Computed values

Q: What does r2SCAN+rVV10 with HSE06 band edges give for the InP (110)/RbH (110) interface, coincidence cell 2?
A: The Ev(film) - Ev(substrate) is 1.50 eV and the Ec(film) - Ec(substrate) is -1.02 eV.

Task: estimate the r2SCAN+rVV10 with HSE06 band edges result for the AgAlSe2 (101)/TiO2 (110) (P4_2/mnm) interface.
Answer: Ev(film) - Ev(substrate) 2.71 eV and Ec(film) - Ec(substrate) 1.65 eV

Task: estimate the r2SCAN+rVV10 with HSE06 band edges result for the Al2TiO5 (010)/rhombohedral InSe (0001) interface.
Answer: Ev(film) - Ev(substrate) -3.37 eV and Ec(film) - Ec(substrate) 0.23 eV

Q: What does r2SCAN+rVV10 with HSE06 band edges give for P4/nmm Ba2OTe(001) on P3221 SiO2(01-11)?
A: The Ev(film) - Ev(substrate) is 5.00 eV and the Ec(film) - Ec(substrate) is -0.453 eV.